Simulation summary

With r2SCAN, we obtain for YPt₅Sn₂ (Immm, No. 71) a bulk modulus B of 160 GPa. With r2SCAN, we obtain for ScAlGe2 (I4/mmm) a bulk modulus B of 81 GPa. Calculations on LiCuF₄ (P2₁/c, No. 14) with r2SCAN yield a bulk modulus B of 67 GPa. Calculations on Rh2SbTe3 (Pm) with r2SCAN yield a bulk modulus B of 105 GPa. With r2SCAN, we obtain for Ta₂Nb₁₀SnC₄P₇ (P6̄m2, No. 187) a bulk modulus B of 207 GPa. With r2SCAN, we obtain for TiPd₂Pt₃ (Cmmm, No. 65) a bulk modulus B of 230 GPa. Calculations on BeZn₃SeTe₃ (R3m, No. 160) with PET-MAD-S 1.6+D3(BJ) (machine-learned potential) yield a bulk modulus B of 53 GPa. Calculations on AuIn (Fm3̄m, No. 225) with r2SCAN yield a bulk modulus B of 75 GPa. With r2SCAN, we obtain for NdNiSi2 (Cmcm) a bulk modulus B of 123 GPa. With PET-OMat-S (machine-learned potential), we obtain for La2Au8InAg (P-4m2) (1 + 1 superlattice) a bulk modulus B of 99 GPa. With r2SCAN+U, we obtain for BaNi₄O₈ (R3̄m, No. 166) a bulk modulus B of 98 GPa. Experiment gives WSi2 (I4/mmm) a bulk modulus of 222 GPa. Calculations on WSi₂ (Cccm, No. 66) with r2SCAN yield a bulk modulus B of 235 GPa.